First-principles data

* Sc2Ir5SiB2 (P4/mbm, tetragonal), p-type conduction: HSE06 + SOC Seebeck coefficient α for a doping density of 1e+18/cm³ at 600 K -31 μV K⁻¹, Seebeck coefficient α for a doping density of 1e+19/cm³ at 600 K -31 μV K⁻¹, Seebeck coefficient α for a doping density of 1e+20/cm³ at 600 K -31 μV K⁻¹, Seebeck coefficient α for a doping density of 1e+21/cm³ at 600 K -38 μV K⁻¹
* ScPtP (Pnma, orthorhombic), p-type conduction: HSE06 + SOC Seebeck coefficient α for a doping density of 1e+18/cm³ at 600 K -16 μV K⁻¹, Seebeck coefficient α for a doping density of 1e+19/cm³ at 600 K -14 μV K⁻¹, Seebeck coefficient α for a doping density of 1e+20/cm³ at 600 K -3 μV K⁻¹, Seebeck coefficient α for a doping density of 1e+21/cm³ at 600 K 35 μV K⁻¹
* PbFCl-type BaClF, mobile electrons: r2SCAN + SOC Seebeck coefficient α for a doping density of 1e+18/cm³ at 600 K -514 μV K⁻¹, Seebeck coefficient α for a doping density of 1e+19/cm³ at 600 K -318 μV K⁻¹, Seebeck coefficient α for a doping density of 1e+20/cm³ at 600 K -139 μV K⁻¹
* SrC2O4·H2O (P-1, triclinic), mobile electrons: r2SCAN + SOC Seebeck coefficient α for a doping density of 1e+18/cm³ at 600 K -747 μV K⁻¹, Seebeck coefficient α for a doping density of 1e+19/cm³ at 600 K -549 μV K⁻¹, Seebeck coefficient α for a doping density of 1e+20/cm³ at 600 K -350 μV K⁻¹, Seebeck coefficient α for a doping density of 1e+21/cm³ at 600 K -152 μV K⁻¹
* CaO (Pm-3m), electrons: HSE06 + SOC Seebeck coefficient α for a doping density of 1e+18/cm³ at 600 K -614 μV K⁻¹, Seebeck coefficient α for a doping density of 1e+19/cm³ at 600 K -417 μV K⁻¹, Seebeck coefficient α for a doping density of 1e+20/cm³ at 600 K -226 μV K⁻¹, Seebeck coefficient α for a doping density of 1e+21/cm³ at 600 K -77 μV K⁻¹
* SmRh3C (Pm-3m, cubic), mobile electrons: r2SCAN + SOC (remark: The undoped crystal's own electrons and holes change the coefficient by 10 μV/K or more up to 10²¹ per cm³ at 300 K, up to 10²¹ at 600 K and up to 10²¹ at 900 K, and the second set's often at heavier doping and lower temperature too. Those values hang on the overlap, and on giving electrons and holes the same relaxation time. r2SCAN can close a real gap. In the DFT code and without spin-orbit coupling, HSE06 gives these bands no gap) Seebeck coefficient α for a doping density of 1e+18/cm³ at 600 K -12 μV K⁻¹, Seebeck coefficient α for a doping density of 1e+19/cm³ at 600 K -13 μV K⁻¹, Seebeck coefficient α for a doping density of 1e+20/cm³ at 600 K -13 μV K⁻¹, Seebeck coefficient α for a doping density of 1e+21/cm³ at 600 K -16 μV K⁻¹
* Nd2O2Se (P-3m1, trigonal), p-type conduction: r2SCAN + SOC Seebeck coefficient α for a doping density of 1e+18/cm³ at 600 K 591 μV K⁻¹, Seebeck coefficient α for a doping density of 1e+19/cm³ at 600 K 394 μV K⁻¹, Seebeck coefficient α for a doping density of 1e+20/cm³ at 600 K 208 μV K⁻¹, Seebeck coefficient α for a doping density of 1e+21/cm³ at 600 K 78 μV K⁻¹
* CuCoSnS4 (Imma, orthorhombic), p-type conduction: r2SCAN + SOC (remark: The undoped crystal's own electrons and holes change the coefficient by 10 μV/K or more up to 10¹⁹ per cm³ at 600 K and up to 10²⁰ at 900 K, and the second set's often at heavier doping and lower temperature too. Those values, of which some even have their sign reversed, hang on the gap, and on giving electrons and holes the same relaxation time. r2SCAN usually makes a gap too narrow) Seebeck coefficient α for a doping density of 1e+18/cm³ at 600 K -26 μV K⁻¹, Seebeck coefficient α for a doping density of 1e+19/cm³ at 600 K 501 μV K⁻¹, Seebeck coefficient α for a doping density of 1e+20/cm³ at 600 K 358 μV K⁻¹, Seebeck coefficient α for a doping density of 1e+21/cm³ at 600 K 179 μV K⁻¹
* Al2SiSe (I-42d, tetragonal), mobile electrons: r2SCAN + SOC Seebeck coefficient α for a doping density of 1e+18/cm³ at 600 K -551 μV K⁻¹, Seebeck coefficient α for a doping density of 1e+19/cm³ at 600 K -355 μV K⁻¹, Seebeck coefficient α for a doping density of 1e+20/cm³ at 600 K -178 μV K⁻¹, Seebeck coefficient α for a doping density of 1e+21/cm³ at 600 K -59 μV K⁻¹
* SrTiGe2O7 (C2, monoclinic), p-type conduction: r2SCAN + SOC Seebeck coefficient α for a doping density of 1e+18/cm³ at 600 K 779 μV K⁻¹, Seebeck coefficient α for a doping density of 1e+19/cm³ at 600 K 581 μV K⁻¹, Seebeck coefficient α for a doping density of 1e+20/cm³ at 600 K 384 μV K⁻¹, Seebeck coefficient α for a doping density of 1e+21/cm³ at 600 K 197 μV K⁻¹
* BaBiO(AsO4) (P-1, triclinic), p-type conduction: HSE06 + SOC Seebeck coefficient α for a doping density of 1e+18/cm³ at 600 K 694 μV K⁻¹, Seebeck coefficient α for a doping density of 1e+19/cm³ at 600 K 496 μV K⁻¹, Seebeck coefficient α for a doping density of 1e+20/cm³ at 600 K 300 μV K⁻¹, Seebeck coefficient α for a doping density of 1e+21/cm³ at 600 K 120 μV K⁻¹
* Rb2Pd(NO2)2Cl2 (Cmce), holes: HSE06 + SOC Seebeck coefficient α for a doping density of 1e+18/cm³ at 600 K 744 μV K⁻¹, Seebeck coefficient α for a doping density of 1e+19/cm³ at 600 K 545 μV K⁻¹, Seebeck coefficient α for a doping density of 1e+20/cm³ at 600 K 346 μV K⁻¹, Seebeck coefficient α for a doping density of 1e+21/cm³ at 600 K 138 μV K⁻¹
* As2Te3O11 (P-1, triclinic), mobile electrons: r2SCAN + SOC Seebeck coefficient α for a doping density of 1e+18/cm³ at 600 K -630 μV K⁻¹, Seebeck coefficient α for a doping density of 1e+19/cm³ at 600 K -432 μV K⁻¹, Seebeck coefficient α for a doping density of 1e+20/cm³ at 600 K -237 μV K⁻¹, Seebeck coefficient α for a doping density of 1e+21/cm³ at 600 K -84 μV K⁻¹
* Pb4Zr3TiO12 (Pm, monoclinic), p-type conduction: HSE06 + SOC Seebeck coefficient α for a doping density of 1e+18/cm³ at 600 K 626 μV K⁻¹, Seebeck coefficient α for a doping density of 1e+19/cm³ at 600 K 428 μV K⁻¹, Seebeck coefficient α for a doping density of 1e+20/cm³ at 600 K 236 μV K⁻¹, Seebeck coefficient α for a doping density of 1e+21/cm³ at 600 K 92 μV K⁻¹
* AgAuAl2O4 (P-6m2, hexagonal), mobile electrons: HSE06 + SOC Seebeck coefficient α for a doping density of 1e+18/cm³ at 600 K -548 μV K⁻¹, Seebeck coefficient α for a doping density of 1e+19/cm³ at 600 K -351 μV K⁻¹, Seebeck coefficient α for a doping density of 1e+20/cm³ at 600 K -168 μV K⁻¹
* K2SnCl6 (P21/c), electrons: r2SCAN + SOC Seebeck coefficient α for a doping density of 1e+18/cm³ at 600 K -539 μV K⁻¹, Seebeck coefficient α for a doping density of 1e+19/cm³ at 600 K -342 μV K⁻¹, Seebeck coefficient α for a doping density of 1e+20/cm³ at 600 K -162 μV K⁻¹, Seebeck coefficient α for a doping density of 1e+21/cm³ at 600 K -37 μV K⁻¹
* CsAs4F13 (I-4, tetragonal), mobile electrons: HSE06 + SOC Seebeck coefficient α for a doping density of 1e+18/cm³ at 600 K -706 μV K⁻¹, Seebeck coefficient α for a doping density of 1e+19/cm³ at 600 K -508 μV K⁻¹, Seebeck coefficient α for a doping density of 1e+20/cm³ at 600 K -309 μV K⁻¹, Seebeck coefficient α for a doping density of 1e+21/cm³ at 600 K -109 μV K⁻¹
* Zn3O(SO4)2 (Cmcm, orthorhombic), p-type conduction: r2SCAN + SOC Seebeck coefficient α for a doping density of 1e+18/cm³ at 600 K 694 μV K⁻¹, Seebeck coefficient α for a doping density of 1e+19/cm³ at 600 K 495 μV K⁻¹, Seebeck coefficient α for a doping density of 1e+20/cm³ at 600 K 299 μV K⁻¹, Seebeck coefficient α for a doping density of 1e+21/cm³ at 600 K 112 μV K⁻¹
* rock-salt PbTe (Fm-3m), holes: HSE06 + SOC Seebeck coefficient α for a doping density of 1e+18/cm³ at 600 K 79 μV K⁻¹, Seebeck coefficient α for a doping density of 1e+19/cm³ at 600 K 316 μV K⁻¹, Seebeck coefficient α for a doping density of 1e+20/cm³ at 600 K 221 μV K⁻¹, Seebeck coefficient α for a doping density of 1e+21/cm³ at 600 K 96 μV K⁻¹
* Ca10(PO4)6Se (P-3, trigonal), mobile electrons: HSE06 + SOC Seebeck coefficient α for a doping density of 1e+18/cm³ at 600 K -569 μV K⁻¹, Seebeck coefficient α for a doping density of 1e+19/cm³ at 600 K -372 μV K⁻¹, Seebeck coefficient α for a doping density of 1e+20/cm³ at 600 K -189 μV K⁻¹, Seebeck coefficient α for a doping density of 1e+21/cm³ at 600 K -51 μV K⁻¹
* ZnS (P3m1, trigonal), mobile electrons: r2SCAN + SOC Seebeck coefficient α for a doping density of 1e+18/cm³ at 600 K -380 μV K⁻¹, Seebeck coefficient α for a doping density of 1e+19/cm³ at 600 K -192 μV K⁻¹, Seebeck coefficient α for a doping density of 1e+20/cm³ at 600 K -58 μV K⁻¹
* Cd2Ru(CN)6 (P-31m), holes: r2SCAN + SOC Seebeck coefficient α for a doping density of 1e+18/cm³ at 600 K 742 μV K⁻¹, Seebeck coefficient α for a doping density of 1e+19/cm³ at 600 K 544 μV K⁻¹, Seebeck coefficient α for a doping density of 1e+20/cm³ at 600 K 349 μV K⁻¹, Seebeck coefficient α for a doping density of 1e+21/cm³ at 600 K 173 μV K⁻¹
* Sb2Se3 (P21/m, monoclinic), p-type conduction: r2SCAN + SOC (remark: The undoped crystal's own electrons and holes change the coefficient by 10 μV/K or more up to 10¹⁸ per cm³ at 600 K and up to 10¹⁹ at 900 K, and the second set's often at heavier doping and lower temperature too. Those values hang on the gap, and on giving electrons and holes the same relaxation time. r2SCAN usually makes a gap too narrow. HSE06 gives these bands a gap of 0.42 eV) Seebeck coefficient α for a doping density of 1e+18/cm³ at 600 K 179 μV K⁻¹, Seebeck coefficient α for a doping density of 1e+19/cm³ at 600 K 234 μV K⁻¹, Seebeck coefficient α for a doping density of 1e+20/cm³ at 600 K 87 μV K⁻¹, Seebeck coefficient α for a doping density of 1e+21/cm³ at 600 K 79 μV K⁻¹
* GaSbO4 (Cmmm, orthorhombic), p-type conduction: HSE06 + SOC Seebeck coefficient α for a doping density of 1e+18/cm³ at 600 K 635 μV K⁻¹, Seebeck coefficient α for a doping density of 1e+19/cm³ at 600 K 438 μV K⁻¹, Seebeck coefficient α for a doping density of 1e+20/cm³ at 600 K 246 μV K⁻¹, Seebeck coefficient α for a doping density of 1e+21/cm³ at 600 K 98 μV K⁻¹
* BiCuO3 (Pnma, orthorhombic), mobile electrons: HSE06 + SOC Seebeck coefficient α for a doping density of 1e+18/cm³ at 600 K -744 μV K⁻¹, Seebeck coefficient α for a doping density of 1e+19/cm³ at 600 K -546 μV K⁻¹, Seebeck coefficient α for a doping density of 1e+20/cm³ at 600 K -348 μV K⁻¹, Seebeck coefficient α for a doping density of 1e+21/cm³ at 600 K -159 μV K⁻¹
* CaZnOS (P63mc, hexagonal), mobile electrons: r2SCAN + SOC Seebeck coefficient α for a doping density of 1e+18/cm³ at 600 K -425 μV K⁻¹, Seebeck coefficient α for a doping density of 1e+19/cm³ at 600 K -233 μV K⁻¹, Seebeck coefficient α for a doping density of 1e+20/cm³ at 600 K -84 μV K⁻¹
* HfZrO4 (P4/nbm), electrons: HSE06 + SOC Seebeck coefficient α for a doping density of 1e+18/cm³ at 600 K -560 μV K⁻¹, Seebeck coefficient α for a doping density of 1e+19/cm³ at 600 K -363 μV K⁻¹, Seebeck coefficient α for a doping density of 1e+20/cm³ at 600 K -177 μV K⁻¹, Seebeck coefficient α for a doping density of 1e+21/cm³ at 600 K -52 μV K⁻¹
* Cu2CdSiSe2S2 (Fmm2), holes: r2SCAN + SOC (remark: The undoped crystal's own electrons and holes change the coefficient by 10 μV/K or more up to 10¹⁸ per cm³ at 900 K, and the second set's often at heavier doping and lower temperature too. Those values hang on the gap, and on giving electrons and holes the same relaxation time. r2SCAN usually makes a gap too narrow. HSE06 gives these bands a gap of 1.86 eV) Seebeck coefficient α for a doping density of 1e+18/cm³ at 600 K 752 μV K⁻¹, Seebeck coefficient α for a doping density of 1e+19/cm³ at 600 K 554 μV K⁻¹, Seebeck coefficient α for a doping density of 1e+20/cm³ at 600 K 359 μV K⁻¹, Seebeck coefficient α for a doping density of 1e+21/cm³ at 600 K 184 μV K⁻¹
* BaGaAlO4 (C2), holes: r2SCAN + SOC Seebeck coefficient α for a doping density of 1e+18/cm³ at 600 K 766 μV K⁻¹, Seebeck coefficient α for a doping density of 1e+19/cm³ at 600 K 568 μV K⁻¹, Seebeck coefficient α for a doping density of 1e+20/cm³ at 600 K 371 μV K⁻¹, Seebeck coefficient α for a doping density of 1e+21/cm³ at 600 K 180 μV K⁻¹
* LaSe2 (P4/nmm, tetragonal), mobile electrons: r2SCAN + SOC (remark: The undoped crystal's own electrons and holes change the coefficient by 10 μV/K or more up to 10²¹ per cm³ at 300 K, up to 10²¹ at 600 K and up to 10²¹ at 900 K, and the second set's often at heavier doping and lower temperature too. Those values, of which some even have their sign reversed, hang on the overlap, and on giving electrons and holes the same relaxation time. r2SCAN can close a real gap) Seebeck coefficient α for a doping density of 1e+18/cm³ at 600 K 2 μV K⁻¹, Seebeck coefficient α for a doping density of 1e+19/cm³ at 600 K 2 μV K⁻¹, Seebeck coefficient α for a doping density of 1e+20/cm³ at 600 K 2 μV K⁻¹, Seebeck coefficient α for a doping density of 1e+21/cm³ at 600 K 4 μV K⁻¹
* ordered Mg0.25Cd0.75O (P-43m, cubic), p-type conduction: HSE06 + SOC Seebeck coefficient α for a doping density of 1e+18/cm³ at 600 K 860 μV K⁻¹, Seebeck coefficient α for a doping density of 1e+19/cm³ at 600 K 661 μV K⁻¹, Seebeck coefficient α for a doping density of 1e+20/cm³ at 600 K 463 μV K⁻¹, Seebeck coefficient α for a doping density of 1e+21/cm³ at 600 K 264 μV K⁻¹
* zircon ScVO4, p-type conduction: r2SCAN + SOC Seebeck coefficient α for a doping density of 1e+18/cm³ at 600 K 771 μV K⁻¹, Seebeck coefficient α for a doping density of 1e+19/cm³ at 600 K 573 μV K⁻¹, Seebeck coefficient α for a doping density of 1e+20/cm³ at 600 K 376 μV K⁻¹, Seebeck coefficient α for a doping density of 1e+21/cm³ at 600 K 191 μV K⁻¹